formula	space group	theory	remark	ratio of bulk to shear moduli (K/G)	longitudinal wave velocity [km s⁻¹]	transverse wave speed cT [km s⁻¹]	average elastic wave velocity vm [km s⁻¹]	Debye temperature [K]	lower limit of lattice thermal conductivity [W/m·K]	observed
SnIrS4	P2/m	r2SCAN+rVV10	metallic, and in good metals electrons carry most of the heat	2.41	3.78	1.95	2.19	238	0.57	-
C7H7ClO4	P-1	r2SCAN+rVV10	-	2.19	3.72	1.98	2.22	308	0.93	-
Zr4PtSi	P4/mcc	r²SCAN	metallic, and in good metals electrons carry most of the heat	2.83	4.97	2.44	2.74	301	0.75	-
LiBaAs	P-6m2	r2SCAN+rVV10	-	1.48	4.01	2.39	2.64	263	0.55	-
LiYSe2	R-3m	r²SCAN	-	1.64	4.19	2.43	2.70	282	0.62	-
Ag7Sn	Fm-3m	r²SCAN	metallic, and in good metals electrons carry most of the heat	3.50	3.63	1.65	1.86	212	0.56	-
Li3PrSb2	P-3m1	r²SCAN	-	1.30	4.27	2.63	2.90	306	0.66	-
LaPd2AsP	P4/nmm	r²SCAN	metallic, and in good metals electrons carry most of the heat	2.90	4.74	2.30	2.59	290	0.73	-
Cs2NaErF6	Fm-3m	r²SCAN	-	1.82	3.59	2.02	2.25	255	0.61	-
TiNb3(PO4)6	P1	r2SCAN+U	-	2.13	6.23	3.35	3.74	459	1.2	-
Y3Sc2Sb3	P63/mcm	r2SCAN+rVV10	metallic, and in good metals electrons carry most of the heat	1.61	4.80	2.80	3.10	315	0.67	-
K3V5O14	P31m	r²SCAN	-	2.09	4.87	2.63	2.94	355	0.93	-
Mn5Ga6	C2/m	r²SCAN	metallic, and in good metals electrons carry most of the heat	1.72	4.58	2.62	2.91	351	0.90	-
Y3Rh2Si4	C2/m	r²SCAN	metallic, and in good metals electrons carry most of the heat	1.79	5.92	3.35	3.72	418	1.0	-
Zr6FeGa2	P-62m	r²SCAN	metallic, and in good metals electrons carry most of the heat	2.07	4.99	2.71	3.02	332	0.79	-
strontium monoxide	P6_3/mmc	r²SCAN	-	1.76	5.68	3.23	3.59	415	1.0	SrO (Fm-3m): transverse speed of sound 3.49 km/s (240 K, Hill average of single-crystal elastic constants); SrO (phase not stated): longitudinal speed of sound 5.899 km/s (80 K, Hill average of single-crystal elastic constants); SrO (rock salt, Fm-3m): Debye temperature 437.8 K (298 K, from elastic constants, Hill average of single-crystal elastic constants, ultrasonic pulse)
tristrontium tungstate	P2_1/c	r²SCAN	-	2.18	5.57	2.97	3.32	403	1.1	-
BaYCuTe3	Cmcm	r2SCAN+rVV10	-	1.97	3.42	1.88	2.10	199	0.41	-
NbCo4Cu	F-43m	r²SCAN	metallic, and in good metals electrons carry most of the heat	3.17	5.50	2.59	2.92	378	1.1	-
Ba2Ag3AuGa4	P-4m2	r²SCAN	metallic, and in good metals electrons carry most of the heat	3.71	3.17	1.41	1.59	166	0.41	-
Sr4Pt3Au	Pmm2	r²SCAN	metallic, and in good metals electrons carry most of the heat	2.17	3.16	1.69	1.88	187	0.40	-
RbK2GdV2O8	P-3m1	r²SCAN	-	1.76	4.73	2.69	2.99	347	0.85	-
CaYCu2	Amm2	r²SCAN	metallic, and in good metals electrons carry most of the heat	3.23	3.91	1.83	2.06	218	0.53	-
SrRh2Ir3	P6/mmm	r²SCAN	metallic, and in good metals electrons carry most of the heat	2.36	4.80	2.50	2.80	320	0.81	-